First-principles data

- Ta2MoO8 in Cmm2: r2SCAN (remark: doubtful) me* 2.77 m_e
- RbYTiS4 in P21/m: r2SCAN+rVV10 me* 2.50 m_e
- Na3InI2Cl4 in P-1: r2SCAN+D3(BJ)-ATM me* 0.71 m_e
- Ba2FeO3Br in P4/nmm: r2SCAN+U+rVV10 me* 39.00 m_e
- ZrRuTe in F-43m: r2SCAN me* 0.54 m_e
- InSb2S4F in C2/m: r2SCAN+rVV10 me* 0.40 m_e
- DyWO4Cl in C2/m: r2SCAN me* 1.40 m_e
- C16H16Se2 in P21/c: r2SCAN+rVV10 me* 3.00 m_e
- Zn2MnN3 in Cmc21: r2SCAN me* 2.20 m_e
- CsCuCl3 in C2/m: r2SCAN+rVV10 me* 4.20 m_e
- Cs2AcScSe4 in P2/m: r2SCAN+rVV10 me* 0.67 m_e
- SrZnOS in Pnma: r2SCAN me* 0.30 m_e
- Ba2PaOsO8 in P-1: r2SCAN me* 7.10 m_e
- Rb4AuCl3 in Cmmm: r2SCAN+rVV10 me* 0.87 m_e
- K2MnF5 in C2/c: r2SCAN+U me* 12.00 m_e
- Li5V2N5 in C2/m: r2SCAN me* 1.40 m_e